First-principles data

Formula, Space group, Theory, Remark, Result
La2WO6, Pmn21, PET-OMAD-S (machine-learned potential), -, unit cell volume 828.1 Å³; number of atoms in the cell 54
TaNiSi₂, Pmn2₁, DFT-PBE, -, unit cell volume (Z = 2) 107.4 Å³
BaInP₂N₅, P2₁2₁2₁, r2SCAN+rVV10, -, unit cell volume 500.4 Å³; number of formula units Z 4
MnRhPtGa, I4̄m2, DFT-r2SCAN, -, unit cell volume 113.1 Å³; number of formula units Z 2
LuSiGeNbO₈, I4̄m2, DFT-r2SCAN, -, unit cell volume 271.2 Å³; number of atoms in the cell 24
HfPt₂CoSi₄, Pm, DFT-PBE, -, unit cell volume (Z = 1) 123.1 Å³
monoclinic Li₂ZrO₃, C2/c, DFT-HSE06, -, unit cell volume (Z = 4) 242.4 Å³
Fe₃Co, P4/mmm, vdW-DF-C09, -, unit cell volume (4 atoms) 44.39 Å³
ordered Hf₀.₅Ti₀.₅SiO₄, P3, DFT-PBEsol, -, unit cell volume 257.6 Å³; number of atoms in the cell 12; volume per atom 21.47 Å³
B₃P₂As, Cmc2₁, DFT-r2SCAN, -, unit cell volume 295.1 Å³; number of atoms in the cell 24
VN, Fm3̄m, DFT-r2SCAN, -, unit cell volume (8 atoms) 68.83 Å³
CeRu₂P₂, I4/mmm, DFT-r2SCAN, -, unit cell volume 160.1 Å³; number of atoms in the cell 10
CrP, P6₃/mmc, PET-OMat-S (machine-learned potential), -, unit cell volume (4 atoms) 49.15 Å³
Ti₈Si, I4/mmm, DFT-r2SCAN, -, unit cell volume 296.3 Å³; number of formula units Z 2
Zr₃PdN, I4/mcm, r2SCAN+rVV10, -, unit cell volume 342.4 Å³; number of formula units Z 4
wurtzite SnC, -, PET-MAD-S 1.6 (machine-learned potential), -, unit cell volume (Z = 2) 64.27 Å³
Ti₅Pd₃, P4/mmm, DFT-PBEsol, -, unit cell volume (Z = 1) 123.6 Å³
SrNi2In3, P6/mmm, DFT-PBE, -, unit cell volume 130.6 Å³; number of atoms in the cell 6
Fe₃Co₄Ga, P4/mmm, DFT-r2SCAN, -, unit cell volume (Z = 1) 91.76 Å³
LiBC₄N₄, P4̄3m, B3LYP, -, unit cell volume (Z = 1) 168.1 Å³; volume per atom 16.81 Å³
PbBiO₂I, Cmcm, DFT-HSE06, -, unit cell volume (20 atoms) 456.6 Å³
Ga₄N₃As, P3m1, DFT (LDA), -, unit cell volume 108.2 Å³; number of formula units Z 1; volume per atom 13.53 Å³
CFN, I4mm, HSE06+D3, doubtful: two programs disagree under rVV10, unit cell volume 102.3 Å³; number of atoms in the cell 6
CrI₂, P6₃/mcm, r2SCAN+rVV10, -, unit cell volume 564.8 Å³; number of atoms in the cell 18; volume per atom 31.38 Å³
Li3Cr3V2S8, P-3m1, r2SCAN+rVV10, -, unit cell volume (Z = 1) 245.1 Å³
Cs₆RbAs, C2/c, DFT-r2SCAN, -, unit cell volume (Z = 4) 3186 Å³
LiFeI₄, I4̄, DFT-PBEsol, not the ground state, unit cell volume 445.4 Å³; number of formula units Z 2; volume per atom 37.12 Å³
CoNi4Cu3, P1, EAM (force field), -, unit cell volume 90.15 Å³; number of atoms in the cell 8
Au3Zn7Cu, Cm, PET-OMat-S (machine-learned potential), -, unit cell volume 334.6 Å³; number of atoms in the cell 22; volume per atom 15.21 Å³
Ca₂FeRu₃Si₂P₂, Cm, DFT-PBEsol, -, unit cell volume 624.4 Å³; number of atoms in the cell 40
HoPt₇Si₂, I4/mmm, DFT-r2SCAN, -, unit cell volume (Z = 2) 321.4 Å³; volume per atom 16.07 Å³
KBaSb, P6̄2m, r2SCAN+rVV10, -, unit cell volume (9 atoms) 361.3 Å³